First-principles data

compound; symmetry; case; method; remark; result
PbGaAlS4; P4/nbm; -; mTASK; -; calculated lowest direct band-gap energy E_dir 3.517 eV
KNp2S4; P2/m, monoclinic; -; r2SCAN+rVV10; -; "EFG tensor eigenvalue Vzz for K -1.37 ×10²¹ V/m²; quadrupole asymmetry parameter for potassium 0.51; magnitude of CQ(K) 2.00 MHz; highest zero-field quadrupole resonance frequency of the K nuclei 1.04 MHz"
CsBe4P3; P4/mmm, tetragonal; under uniaxial strain of -1% in the [100] direction; LAK; -; "strain energy 0.902 meV per atom; axial stress under uniaxial loading (tensile positive) -1.649 GPa"
CmNbO4; P2/c, monoclinic; -; r2SCAN meta-GGA; -; "effective mass mn* for electrons 2° away from [10−1] 1.8 m₀; [101]-direction electron mass 3.0 m₀; electron effective mass along [010] 3.3 m₀"
AgMg2PuO6; R3, rhombohedral; -; r2SCAN meta-GGA; -; ΔHf -2.2 eV/atom
MgAl(HPO4)(PO4)·2H2O; P21; -; r2SCAN meta-GGA; -; "average on-site IFC (Mg) 171 N/m; average on-site IFC (Al) 465 N/m; average on-site IFC (H) 264 N/m; average on-site IFC (P) 1066 N/m; average on-site IFC (O) 436 N/m"
Ga2SbSe4; P4/nnc, tetragonal; -; r2SCAN+rVV10; -; largest principal value of the r2SCAN BTE lattice thermal conductivity tensor at room temperature 3.86 W/mK
SrMgGe2O6; C2/c; -; r2SCAN meta-GGA; -; "electron DOS effective mass 0.40 m₀; effective density of states in the conduction band at room temperature 6.3e+18 per cm³; spacing of the two lowest CBs 1.91 eV; effective mass of holes 6.2 m₀; DOS effective mass m*_DOS (holes) 13 m₀; valence band effective density of states Nv at room temperature 1.2e+21 per cm³"
Sr3In2O6; I4/mmm; holes; r2SCAN+SOC; -; "thermopower S with 1e+18 carriers/cm³ at 600 K 641 uV/K; thermopower S with 1e+19 carriers/cm³ at 600 K 443 uV/K; thermopower S with 1e+20 carriers/cm³ at 600 K 248 uV/K; thermopower S with 1e+21 carriers/cm³ at 600 K 83 uV/K"
ScAsS3; Pnma, orthorhombic; p-type conduction; r2SCAN+SOC; The undoped crystal's own electrons and holes change the coefficient by 10 μV/K or more up to 10¹⁸ per cm³ at 900 K, and the second set's often at heavier doping and lower temperature too. Those values hang on the gap, and on giving electrons and holes the same relaxation time. r2SCAN usually makes a gap too narrow. HSE06 gives these bands a gap of 1.58 eV; "thermopower S with 1e+18 carriers/cm³ at room temperature 573 uV/K; thermopower S with 1e+19 carriers/cm³ at room temperature 376 uV/K; thermopower S with 1e+20 carriers/cm³ at room temperature 192 uV/K; thermopower S with 1e+21 carriers/cm³ at room temperature 45 uV/K"
Zr3Rh2In3; P-62m, hexagonal; -; r2SCAN meta-GGA; -; "EFG tensor eigenvalue Vzz for Zr 7.80 ×10²¹ V/m²; quadrupole asymmetry parameter for zirconium 0.14; magnitude of CQ(Zr) 33.2 MHz; highest zero-field quadrupole resonance frequency of the Zr nuclei 9.92 MHz; EFG tensor eigenvalue Vzz for Rh 11.4 ×10²¹ V/m²; quadrupole asymmetry parameter for rhodium 0.00"
I-42m Cu2ZnGeS4(110) on P-1 In4Sn3O12(001); -; -; r2SCAN+rVV10; -; "work of separation 1.00 J/m2; shortest nearest-neighbour distance across the interface 1.97 Å; interface dipole potential -0.04 eV"
Li2MnTiSe4; P2/m; -; r2SCAN meta-GGA; -; "Mn 3d electron count per atom (filled states) 5.3; centre of gravity of the occupied Mn 3d states with respect to the Fermi energy -3.26 eV; Ti 3d electron count per atom (filled states) 2.6; centre of gravity of the occupied Ti 3d states with respect to the Fermi energy -3.01 eV; Se 4p electron count per atom (filled states) 4.9; centre of gravity of the occupied Se 4p states with respect to the Fermi energy -3.15 eV"
Pb(111)/Li3PO4(010); -; -; r2SCAN+rVV10; this method failed a lab check: a work of adhesion's change between two substrates; "work of separation 0.33 J/m2; adhesion energy Wad (capped at twice the metal's surface energy) 0.33 J/m2; Young–Dupré contact angle 107 deg"
AgZn2F5; Cmcm, orthorhombic; n-type carriers; HSE06+SOC; -; "thermopower S with 1e+18 carriers/cm³ at room temperature -398 uV/K; thermopower S with 1e+19 carriers/cm³ at room temperature -208 uV/K; thermopower S with 1e+20 carriers/cm³ at room temperature -65 uV/K"
La3AlS6; Cmc21; -; r2SCAN+rVV10 and r2SCAN; -; "largest longitudinal piezoelectric stress constant 0.11 C/m²; maximum longitudinal piezoelectric coefficient d33* 1.5 pC/N; largest shear piezoelectric modulus d 3.8 pC/N; magnitude of dh 1.7 pC/N; maximum longitudinal g coefficient 13.0 mV m/N; maximum k_t² 0.1 %"